DFT results

Formula	Space group	Functional	Cell volume [Å³]	Number of atoms in the cell
Rb2PdI3Cl	Amm2	r2SCAN+rVV10	556.9	14